DFT results

Cs5NiO4 (Pbca, orthorhombic) | r2SCAN+U | conventional cell volume 2126 Å³ | number of formula units Z 8
GaY2ScN4 (Cm, monoclinic) | PET-OMAD-S (machine-learned potential) | conventional cell volume 200.4 Å³ | number of formula units Z 2
WS3 (tungsten trisulfide) (P4/nmm, tetragonal) | PBE | conventional cell volume 268.1 Å³ | number of atoms in the cell 8 | volume per atom 33.51 Å³
ordered K2Se0.5Te0.5 (R-3m, rhombohedral) | MACE-MPA-0 (machine-learned potential) | conventional cell volume (hexagonal axes) 764.3 Å³ | number of atoms in the cell 18
WAs4 (C2/c, monoclinic) | SevenNet-0 (machine-learned potential) (remark: doubtful: it relaxed to a cell whose proportions differ from the given one's by over 8%) | conventional cell volume 399.6 Å³ | number of formula units Z 4 | volume per atom 19.98 Å³
Ca2SbCl (I41/amd) | HSEsol | conventional cell volume 462.1 Å³ | number of formula units Z 4 | volume per atom 28.88 Å³
TaRh2Al5 (I4/mmm, tetragonal) | MS-PBEl | conventional cell volume (Z = 2) 236.3 Å³
HfNb7N8 (Pmmm, orthorhombic) | PBEsol | conventional cell volume (16 atoms) 169.5 Å³ | volume per atom 10.60 Å³
Co2Pt3 (R-3m, rhombohedral) | r2SCAN | conventional cell volume (hexagonal axes) 207.9 Å³ | number of atoms in the cell 15
Ge3PbC4 (P-6m2, hexagonal) | GFN1-xTB (tight binding) (remark: doubtful: it relaxed to a cell whose proportions differ from the given one's by over 8%) | conventional cell volume 158.8 Å³ | number of atoms in the cell 8 | volume per atom 19.86 Å³
NbWSi4 (C2/m, monoclinic) | CHGNet 0.3.0 (machine-learned potential) | conventional cell volume (12 atoms) 171.5 Å³
C15 HfV2 (Fd-3m, cubic) | LAK | conventional cell volume 427.0 Å³ | number of formula units Z 8 | volume per atom 17.79 Å³
Sn2GeGa (Cm) | PBEsol | conventional cell volume 178.7 Å³ | number of atoms in the cell 8 | volume per atom 22.34 Å³
ScGaAl2N4 (Cm, monoclinic) | PBE | conventional cell volume 190.4 Å³ | number of formula units Z 2
magnesiochromite (magnesium chromite) | r2SCAN+rVV10 | conventional cell volume (56 atoms) 574.6 Å³ | volume per atom 10.26 Å³
tetragonal perovskite strontium zirconate | PBEsol | conventional cell volume (20 atoms) 273.3 Å³ | volume per atom 13.67 Å³